compound  space group  case  theory  remark  result
La$_3$Ni$_2$Cu$_3$  #63  Cl interstitial  r2SCAN meta-GGA  -  E$_{bind}$ (single Cl interstitial) 2.55 eV; V(host + one Cl atom) − V(host) 17.4 Å³; Δμ$_{tot}$ of the cell upon incorporation of a single Cl atom 0.00 μ_B
Ni$_5$B$_2$  #15  Cl interstitial  r2SCAN meta-GGA  with the framework broken  E$_{bind}$ (single Cl interstitial) -3.45 eV